{"formula": "Ti2RuCu", "sg": "P4/mmm, No. 123", "xc": "DFT (r2SCAN)", "unscreened Drude plasma frequency ħω_p [eV]": 4.41, "lowest of the three principal unscreened plasma energies [eV]": 4.22, "energy of the lowest plasmon mode [eV]": 14.98, "opaque-surface solar absorptance α_sol [%]": 44, "fraction of daylight transmitted by a 10-nm-thick film [%]": 20, "spectral width of the indefinite-permittivity range [eV]": 0.00}
{"formula": "Nd2Ni2GeSi", "sg": "P-6m2, No. 187", "xc": "HISS", "calculated band gap Eg [eV]": 0.00}